Computed values

AgInSn [F-43m] | r²SCAN | cell volume: 312.6 Å³ | number of atoms in the cell: 12 | volume per atom: 26.05 Å³
LaYAl₂S₆ [R32] | SevenNet-l3i5 (machine-learned potential) | cell volume (hexagonal axes): 609.9 Å³ | number of atoms in the cell: 30